Calculated properties

NbBO₄ in I4₁/amd, No. 141 by DFT (r2SCAN) -> density 5.23 g/cm^3, energy relative to the most stable decomposition products -53 meV per atom, cohesion energy 6.80 eV atom⁻¹; vs observed: density = 5.27 g/cm³ (zircon type, X-ray density)
Cu₅Ti₅Ta₄VO₂₅ in P2₁, No. 4 by DFT (r2SCAN) -> density 5.35 g/cm^3, energy relative to the most stable decomposition products 56 meV per atom, cohesion energy 6.36 eV atom⁻¹